formula & space group & method & wavelength of the reflectance dip [nm] & reflectance R(λ$_{dip}$) [%] \\
\hline
NaBaRh$_{4}$P$_{4}$ & Cmmm & r²SCAN & 580 & 37 \\
Y6N3SeS2 & C2/m & r²SCAN & 490 & 10 \\
Ti$_{3}$Fe$_{4}$Zn & P4/mmm & r²SCAN & 480 & 47 \\
Pd$_{2}$AlSn$_{4}$ & R-3m & r²SCAN & 720 & 64 \\
BaSr3Pd & Pm-3m & r²SCAN & 410 & 39 \\
CaMg$_{4}$Ir & Pmma & r²SCAN & 480 & 52 \\
Pd$_{2}$As & Amm2 & r²SCAN & 460 & 45 \\
MgSnBi2 & No. 122 & r2SCAN+rVV10 & 630 & 35 \\
Ta$_{2}$VC$_{2}$ & R-3m & r²SCAN & 620 & 49 \\
YRh$_{2}$Ga & Fm-3m & r²SCAN & 570 & 38 \\
Zr2Zn3In & Fmmm & r²SCAN & 400 & 38 \\
ZrNiSb & P-6m2 & r²SCAN & 440 & 41 \\
DyAl$_{2}$Si$_{2}$ & P-3m1 & r²SCAN & 600 & 45 \\
Y3PdAg2In3 & P-62m & r²SCAN & 440 & 41 \\
Ti2Co2Ag & P4/mbm & r²SCAN & 610 & 51 \\
Mg$_{3}$CoRh$_{2}$Sn$_{3}$ & P-62m & r²SCAN & 430 & 42 \\
ordered Ta$_{0.4375}$Nb$_{0.5625}$ & Pm-3m & r²SCAN & 580 & 44 \\
Ta$_{7}$W & R-3m & r²SCAN & 570 & 41 \\
Pd2ZnIn4 & R-3m & r²SCAN & 540 & 70 \\
ordered Cu$_{3}$Sn$_{0.5}$Ge$_{0.5}$ & P-6m2 & r²SCAN & 450 & 51 \\
VNi$_{2}$Al$_{5}$ & I4/mmm & r²SCAN & 410 & 46 \\
TmPdSn & P-62m & r²SCAN & 470 & 41 \\
SrCu$_{6}$Al$_{6}$ & Immm & r²SCAN & 480 & 56 \\
Sc$_{3}$ZrTi$_{2}$N$_{6}$ & C2/m & r²SCAN & 570 & 13 \\